With r2SCAN+U, we obtain for FrMn(HSO4)(SO4)·2H2O (space group P1, no. 1) a site moments (Mn) of 4.28 μB. With r2SCAN, we obtain for LiPSeS2 (space group C2/m) an energy above hull of 33 meV/atom, a cohesive energy of 3.31 eV/atom and a density of 2.73 g/cm³. Calculations on Cr3V13 (space group Amm2, no. 38) with r2SCAN yield a states at the Fermi level per eV per atom of its element (V 3d) of 1.02 and a states at the Fermi level per eV per atom of its element (Cr 3d) of 0.71. Calculations on Hf5Sn3 on Si(111) with r2SCAN yield an interface energy of 0.33 J/m². With r2SCAN, we obtain for WLiSbO6 (space group R3, no. 146) a hydrostatic piezoelectric coefficient of 0.1 pC/N, a least principal strain coefficient in a field along the polar axis of -1.4 pC/N, a largest piezoelectric shear coefficient of 9.9 pC/N and a largest coupling of a shear thickness vibration of 3.7 %. With HSE06, we obtain for TiAl3-type Pd3In (space group I4/mmm) (at 7.5 GPa) a lowest optical phonon at the zone centre (negative if imaginary) of 148.4 cm⁻¹. With r2SCAN, we obtain for Ta8SrO14 (space group Pbam, no. 55) a density of 10.34 g/cm³, an energy above competing phases of -19 meV/atom and a cohesive energy of 7.41 eV/atom. With r2SCAN, we obtain for Cu4Pd5Fe (space group P4/mmm, no. 123) a volume of 13.4 Å³/atom. Calculations on Ni2FeHf3 (space group Cmmm, no. 65) with r2SCAN yield a calculated band gap of 0.00 eV. With r2SCAN+rVV10, we obtain for bismuth telluride bromide (BiTeBr) (space group P63mc, no. 186) a nearest neighbours (Bi–Te) of 3.02 Å and a nearest neighbours (Bi–Br) of 3.10 Å. With HSE06, we obtain for MnZnCs2Cl6 (space group Fm-3m, no. 225) a calculated band gap of 3.41 eV. Calculations on SrIn4Ga2 (space group Cmmm) with r2SCAN yield a states at the Fermi level per eV per atom of its element (Sr 4d) of 0.39, a states at the Fermi level per eV per atom of its element (In 5s) of 0.17, a states at the Fermi level per eV per atom of its element (In 5p) of 0.27, a states at the Fermi level per eV per atom of its element (Ga 4s) of 0.069 and a states at the Fermi level per eV per atom of its element (Ga 4p) of 0.41. With HSE06, we obtain for PaIn2NaTe4 (space group P2/m, no. 10) a sizes of the largest moments within atomic spheres (Pa) of 1.04 μB. With r2SCAN+rVV10 with HSE06 band edges, we obtain for the Si (110)/GaAs (110) heterojunction a valence offset (film less substrate) of -0.33 eV. When the interface of Si with GaAs is measured, the valence band offset is 0.05 eV (Si's edge is the higher, photoemission). With PBEsol, we obtain for germanium substituting for phosphorus (site 2 of 2) in BaH2SiP4O14 (space group P-1, no. 2) (sublattice concentration 1/8) a substitution energy of 4.97 eV. Calculations on Pd5Ga3 (space group Pbam) with r2SCAN yield a bulk modulus of 162 GPa.